Calculated properties

EuNbO4 [I41/a] | HSE06 hybrid DFT | magnetic moment 6.0 μB/formula unit
NaYS2 [R-3m] | r2SCAN meta-GGA | net moment per formula unit 0.00 μB
AuTaWTe5 [P2/c, monoclinic] | r2SCAN+rVV10 | net moment per formula unit 0.00 μB
θ-CuAl2 [I4/mcm] | r2SCAN+rVV10 | magnetic moment per formula unit 0.00 μB